First-principles data

DFT-LDA run on Mg1 Se2 Te2 Zn3 in P3m1 finished: volume of the conventional unit cell = 205.2 Å³, number of atoms in the cell = 8, volume per atom = 25.65 Å³
rVV10 run on C14H30Cl2N4O8 in P1 finished: volume of the conventional unit cell = 479.0 Å³, number of formula units Z = 1
GGA-PBEsol run on Ba1 Pt1 Sn3 in I4mm finished: volume of the conventional unit cell (Z = 2) = 264.2 Å³
GGA-PBEsol run on Al1 In1 Sb2 in I-42d finished: volume of the conventional unit cell = 508.7 Å³, number of formula units Z = 4